Simulation summary

Q: What does r2SCAN+U fit to orders, Monte Carlo give for NiMg<sub>3</sub>O<sub>4</sub> [Pm-3m] (transition: Néel)?
A: The Néel temperature by the fit to orders is 347 K.